First-principles data

Crystal	Space group	Case	Method	r2SCAN BTE lattice thermal conductivity along c at 300 K [W/m·K]
ordered In0.5Al0.5P	I-42d	temperature: 300	r2SCAN+rVV10	27.99